DFT results

According to r²SCAN, Ag<sub>5</sub>SbO<sub>4</sub> [C2/m] has an Ag 4d electron count per atom (filled states) of 9.9, a band center ε_4d − E<sub>F</sub> of occupied Ag states of -3.70 eV, a Sb 5s electron count per atom (filled states) of 0.7, a band center ε_5s − E<sub>F</sub> of occupied Sb states of -9.36 eV, a Sb 5p electron count per atom (filled states) of 1.1 and a band center ε_5p − E<sub>F</sub> of occupied Sb states of -6.07 eV. According to r2SCAN+rVV10, K3AsS4 [Pnma] has a K 3p electron count per atom (filled states) of 6.0, a DOS-weighted average of E − E<sub>VBM</sub> over occupied K 3p states of -12.83 eV, an As 4s electron count per atom (filled states) of 1.4, a DOS-weighted average of E − E<sub>VBM</sub> over occupied As 4s states of -12.59 eV, an As 4p electron count per atom (filled states) of 2.8 and a S 3p electron count per atom (filled states) of 4.9. According to r2SCAN+rVV10, ScAgCaTe3 [#11] has a Te 5p electron count per atom (filled states) of 4.9 and a DOS-weighted average of E − E<sub>VBM</sub> over occupied Te 5p states of -2.62 eV. At the r²SCAN level, FrOs<sub>2</sub>O<sub>6</sub> [Fd-3m] shows an Os 5d electron count per atom (filled states) of 5.2, a band center ε_5d − E<sub>F</sub> of occupied Os states of -4.95 eV, an O 2p electron count per atom (filled states) of 4.8 and a band center ε_2p − E<sub>F</sub> of occupied O states of -4.49 eV. At the r²SCAN level, V5Si3 [P63/mcm] shows a V 3d electron count per atom (filled states) of 4.0, a band center ε_3d − E<sub>F</sub> of occupied V states of -1.96 eV, a Si 3p electron count per atom (filled states) of 3.1 and a band center ε_3p − E<sub>F</sub> of occupied Si states of -3.79 eV. At the r²SCAN level, Fe<sub>3</sub>Rh<sub>2</sub> [P4/mmm] shows a Fe 3d electron count per atom (filled states) of 6.5, a band center ε_3d − E<sub>F</sub> of occupied Fe states of -3.49 eV, a Rh 4d electron count per atom (filled states) of 8.4 and a band center ε_4d − E<sub>F</sub> of occupied Rh states of -3.29 eV. At the r²SCAN level, Ba<sub>5</sub>Pt<sub>2</sub>Ag [I4/mcm] shows a Ba 5p electron count per atom (filled states) of 6.0, a band center ε_5p − E<sub>F</sub> of occupied Ba states of -14.34 eV, a Pt 5d electron count per atom (filled states) of 9.5, a band center ε_5d − E<sub>F</sub> of occupied Pt states of -2.95 eV, an Ag 4d electron count per atom (filled states) of 9.9 and a band center ε_4d − E<sub>F</sub> of occupied Ag states of -4.69 eV. According to r²SCAN, Na<sub>3</sub>Sc<sub>2</sub>(BO<sub>3</sub>)<sub>3</sub> [R-3c] has a Sc 3d electron count per atom (filled states) of 1.2, a DOS-weighted average of E − E<sub>VBM</sub> over occupied Sc 3d states of -3.37 eV, a B 2p electron count per atom (filled states) of 1.1, a DOS-weighted average of E − E<sub>VBM</sub> over occupied B 2p states of -4.39 eV, an O 2p electron count per atom (filled states) of 5.0 and a DOS-weighted average of E − E<sub>VBM</sub> over occupied O 2p states of -2.75 eV. According to r2SCAN+rVV10, Ba2GaAmSe5 [P-1] has an Am 5f electron count per atom (filled states) of 6.4, a band center ε_5f − E<sub>F</sub> of occupied Am states of -1.01 eV, a Se 4p electron count per atom (filled states) of 4.8 and a band center ε_4p − E<sub>F</sub> of occupied Se states of -2.20 eV. According to r²SCAN, RbY(SeO<sub>3</sub>)Cl<sub>2</sub> [P-1] has a Cl 3p electron count per atom (filled states) of 5.6, a DOS-weighted average of E − E<sub>VBM</sub> over occupied Cl 3p states of -0.64 eV, an O 2p electron count per atom (filled states) of 4.9 and a DOS-weighted average of E − E<sub>VBM</sub> over occupied O 2p states of -2.44 eV. At the r2SCAN+U level, Ra<sub>2</sub>V<sub>3</sub>HP<sub>6</sub>O<sub>22</sub> [P-1] shows an O 2p electron count per atom (filled states) of 5.1 and a DOS-weighted average of E − E<sub>VBM</sub> over occupied O 2p states of -4.55 eV. At the r²SCAN level, LaRhPN [P4/nmm] shows a P 3p electron count per atom (filled states) of 2.9, a band center ε_3p − E<sub>F</sub> of occupied P states of -5.96 eV, a N 2p electron count per atom (filled states) of 4.0 and a band center ε_2p − E<sub>F</sub> of occupied N states of -4.65 eV. At the r²SCAN level, Ti3IrGa2 [C2/c] shows a Ti 3d electron count per atom (filled states) of 2.9, a band center ε_3d − E<sub>F</sub> of occupied Ti states of -1.99 eV, an Ir 5d electron count per atom (filled states) of 7.9, a band center ε_5d − E<sub>F</sub> of occupied Ir states of -3.59 eV, a Ga 4s electron count per atom (filled states) of 1.2 and a band center ε_4s − E<sub>F</sub> of occupied Ga states of -7.12 eV. According to r²SCAN, Y2RuAuC [P4/mmm] has a C 2p electron count per atom (filled states) of 3.3 and a band center ε_2p − E<sub>F</sub> of occupied C states of -3.44 eV. At the r²SCAN level, TiPtP [Pnma] shows a Ti 3d electron count per atom (filled states) of 3.0, a band center ε_3d − E<sub>F</sub> of occupied Ti states of -2.44 eV, a Pt 5d electron count per atom (filled states) of 8.8, a band center ε_5d − E<sub>F</sub> of occupied Pt states of -5.00 eV, a P 3p electron count per atom (filled states) of 3.8 and a band center ε_3p − E<sub>F</sub> of occupied P states of -5.74 eV. At the r2SCAN+U level, Fr<sub>2</sub>MnF<sub>5</sub> [P4/mmm] shows a Mn 3d electron count per atom (filled states) of 4.8, a DOS-weighted average of E − E<sub>VBM</sub> over occupied Mn 3d states of -3.31 eV, a F 2p electron count per atom (filled states) of 5.7 and a DOS-weighted average of E − E<sub>VBM</sub> over occupied F 2p states of -3.20 eV.